[r2SCAN, from the optical spectrum] C₁₇H₅₀Br (space group P1): intraband plasma energy ħω_p = 1.12 eV
[r2SCAN, from the optical spectrum] Ca9Bi3N2 (space group P-3m1): intraband plasma energy ħω_p = 2.11 eV
[r2SCAN+rVV10, from the optical spectrum] Rb₃In₂Sb₂ (space group Immm): intraband plasma energy ħω_p = 1.43 eV
[r2SCAN, from the optical spectrum] Li₄ReO₅ (space group I4/m): intraband plasma energy ħω_p = 2.17 eV